Calculated properties

| Compound | Space group | Theory | Result |
|---|---|---|---|
| CoCu2F6 | Cc, monoclinic | HSE06 | magnitude of the largest Co magnetic moment within atomic spheres 2.62 Bohr magnetons; magnitude of the largest Cu magnetic moment within atomic spheres 0.80 Bohr magnetons |
| C13H7Cl2N2O2 | P-1, triclinic | HSE06 | magnitude of the largest O magnetic moment within atomic spheres 0.20 Bohr magnetons |
| CoCsBr4 | I4122, tetragonal | HSE06 | magnitude of the largest Co magnetic moment within atomic spheres 2.88 Bohr magnetons; magnitude of the largest Br magnetic moment within atomic spheres 0.15 Bohr magnetons |
| FeMgFrF6 | Imma, orthorhombic | HSE06 | magnitude of the largest Fe magnetic moment within atomic spheres 4.11 Bohr magnetons |